| Formula | Symmetry | Theory | Result |
|---|---|---|---|
| GaCu3Pt4 | I4/mmm, tetragonal | r2SCAN | L* (CIELAB colour) 80; color coordinate a* 1; CIELAB b* 2; chroma C* 2 |
| Ga4CuRh3La2 | P-4m2, tetragonal | r2SCAN | L* (CIELAB colour) 81; color coordinate a* -4; CIELAB b* 3; chroma C* 5 |
| RuZr5 | P4/mmm, tetragonal | r2SCAN | L* (CIELAB colour) 78; color coordinate a* 0.00; CIELAB b* -1; chroma C* 1 |
| Al5PdIr4 | P4/mmm, tetragonal | r2SCAN | L* (CIELAB colour) 74; CIELAB b* 10; chroma C* 11 |
| PtCo3 | C2/m, monoclinic | r2SCAN | L* (CIELAB colour) 84; color coordinate a* 1; CIELAB b* 1; chroma C* 2 |
| Sc4PS3 | Pm-3m, cubic | r2SCAN | L* (CIELAB colour) 51; color coordinate a* 23; CIELAB b* 1; chroma C* 23 |
| Sn2Rh3Ca | P6/mmm, hexagonal | r2SCAN | L* (CIELAB colour) 81; color coordinate a* 1; CIELAB b* 13; chroma C* 13 |
| Sc2Sr2Ge2O | I4/mmm, tetragonal | r2SCAN | L* (CIELAB colour) 68; color coordinate a* 1; CIELAB b* -5; chroma C* 5 |